Computed values

Crystal, Symmetry, Method, Permittivity at 633 nm (ε1), Permittivity at 633 nm (ε2)
RuSi, P2_1/c, DFT-r2SCAN, 14, 13
In2AgMg4Sr, R-3m, DFT-r2SCAN, -15, 35
La2Au4ZnSn, P-3m1, DFT-r2SCAN, -2.7, 14
Al2Ag2La, P4/nmm, DFT-r2SCAN, -2.6, 15
PtY6P2S3, C2/m, DFT-r2SCAN, -0.01, 5.2
Rh5Mo3, Cmmm, DFT-r2SCAN, -13, 45
YCa3B24, Cmmm, DFT-r2SCAN, 7.1, 0.45
Pd3CoBi2O8, P-1, r2SCAN+U, 9.2, 3.3
FeN2Se2, C2/m, r2SCAN+rVV10, 2.4, 7.9
In5Ni2Ca, Immm, DFT-r2SCAN, -5.3, 19
MoRhPt, I4mm, DFT-r2SCAN, -13, 36
Rh3YGe2, P6_3/mmc, DFT-r2SCAN, 3.1, 16
La4GeTe3, Cmmm, r2SCAN+rVV10, 4.4, 6.4
Ru3Rh, Pmmn, DFT-r2SCAN, -2.4, 57
RhMg2, P-62m, DFT-r2SCAN, -4.0, 19
Ca4RhAu3, R-3m, DFT-r2SCAN, -13, 12
TaWMn4, F-43m, DFT-r2SCAN, -0.43, 33
Ca2MgAu9Zn2, C222, DFT-r2SCAN, -14, 20
MoTa2Ti4, P-1, DFT-r2SCAN, -3.3, 20
WRu5Ga4, P4/mmm, DFT-r2SCAN, 6.5, 17
Ni4ScP2, P4_2/mnm, DFT-r2SCAN, -4.4, 12
CaRh4In, F-43m, DFT-r2SCAN, -16, 26
Ca3LaZn4, P4/mmm, DFT-r2SCAN, -5.4, 16
CoNi4Zn, P4/mmm, DFT-r2SCAN, -12, 19